Calculated properties

Formula, Symmetry, Case, Theory, Remark, Result
orthorhombic Na5SrCl7, Cmcm, -, r2SCAN, -, nearest-neighbour Na–Cl distance 2.72 Å; nearest-neighbour Sr–Cl distance 2.88 Å
SrCa3Cu, P21/m, -, anisotropic Eliashberg theory in PBEsol, -, critical temperature within the anisotropic Migdal–Eliashberg formalism 0.0 K
tetragonal Mn2Rh5ZnB2, P4/mbm, -, r2SCAN, -, η_Q(B) 0.18; size of the B NMR quadrupolar coupling C_Q 0.421 MHz; highest NQR transition frequency for B 0.211 MHz
tetragonal Ni12As5, I4/m, -, r2SCAN, -, width of the hyperbolic region 0.00 eV; average interband dielectric loss factor ε″ over the 800–2500 nm band 40
amorphous La41Hf36Ti23 oxide, -, -, r2SCAN with HSE06's shift, a learned potential made the glass, calculated Tauc gap energy E_T 4.600 eV; refractive index n at λ = 633 nm 2.103
orthorhombic (NH4)2BeF4, Pnma, -, r2SCAN+rVV10, -, electron density-of-states effective mass 0.56 m₀; CB effective density of states at 300 K 1.1e+19 cm^-3; energy separation between the two lowest conduction bands 1.30 eV; m_h 26 m₀; m_dh* 25 m₀; N_V (300 K) 3.1e+21 cm^-3
GaVO4, C2/m, V on Ga's site, r2SCAN with HSE06 band edges, -, (2+/+) CTL above the VBM 2.34 eV; (2+/+) CTL below the CBM 1.37 eV; (+/0) CTL above the VBM 2.41 eV; donor ionization energy (+/0) 1.30 eV; acceptor ionization energy (0/-) 2.91 eV; (0/-) CTL below the CBM 0.80 eV
monoclinic Ba2Ir2Zn3Ga, Cm, -, r2SCAN, -, electric field gradient V_zz at Ga 7.18 ×10²¹ V/m²; η_Q(Ga) 0.12; size of the Ga NMR quadrupolar coupling C_Q 29.7 MHz; highest NQR transition frequency for Ga 14.9 MHz
HgNbSe3, P1, -, r2SCAN+rVV10, -, calculated energy gap 0.0 eV
tetragonal RhIr2Cu, P4mm, -, r2SCAN, -, DOS at E_F with SOC 0.70 per eV per atom; cohesive energy E_c including the spin-orbit interaction 5.46 eV per atom
tetragonal Zr2Ir2BiSb, P-4m2, -, PBEsol, -, ΔH_f -0.8 eV per atom
monoclinic LaCu6, -, -, r2SCAN, -, electric field gradient V_zz at La 1.31 ×10²¹ V/m²; η_Q(La) 0.39; size of the La NMR quadrupolar coupling C_Q 6.52 MHz; highest NQR transition frequency for La 1.37 MHz